Calculated properties

| Formula | Symmetry | Method | Unit cell volume [Å³] | Number of atoms in the cell | Volume per atom [Å³] |
|---|---|---|---|---|---|
| TaPb₂ScO₆ | Amm2, No. 38 | r²SCAN | 277.7 | 20 | 13.88 |
| PdV₆Si | Pm3̄, No. 200 | LDA | 101.2 | 8 | 12.64 |